Calculated properties

Task: estimate the r2SCAN meta-GGA result for Al₂AuLa (Cmcm, #63).
Answer: C11 144 GPa, C12 75.7 GPa, C13 70.1 GPa, C22 156 GPa, C23 35.7 GPa and C33 145 GPa

Q: What does r2SCAN meta-GGA give for Pt₃Mn₂La (P6/mmm, #191)?
A: The C11 is 226 GPa, the C12 is 76.9 GPa, the C13 is 101 GPa, the C33 is 290 GPa and the C44 is 61.0 GPa.

Q: What does r2SCAN meta-GGA give for Rh₄NiLa₇ (Cm, #8)?
A: The C44 is 5.7 GPa, the C55 is 15.7 GPa, the C66 is 19.5 GPa, the C15 is -2.7 GPa, the C25 is -0.3 GPa and the C35 is 1.8 GPa.

Task: estimate the r2SCAN meta-GGA result for Hf₆CN₂ (P3̄1m, #162).
Answer: C11 351 GPa, C12 66.0 GPa, C13 92.6 GPa, C33 349 GPa, C44 41.7 GPa and C15 45.2 GPa

Task: estimate the r2SCAN+rVV10 result for NH₄SmHP₃O₁₀ (P1̄, #2).
Answer: C44 28.2 GPa, C55 29.3 GPa, C66 31.6 GPa, C14 6.6 GPa, C15 -7.0 GPa and C16 -4.8 GPa

Q: What does r2SCAN meta-GGA give for La3RhO7 (Cmcm)?
A: The C11 is 272 GPa, the C12 is 108 GPa, the C13 is 111 GPa, the C22 is 157 GPa, the C23 is 40.0 GPa and the C33 is 223 GPa.

Task: estimate the r2SCAN+rVV10 result for C₅H₈AgBrN₂ (C2/c, #15).
Answer: C46 0.4 GPa

Q: What does r2SCAN meta-GGA give for IrCoY₂Si₄ (Amm2, #38)?
A: The C44 is 61.7 GPa, the C55 is 65.0 GPa and the C66 is 44.9 GPa.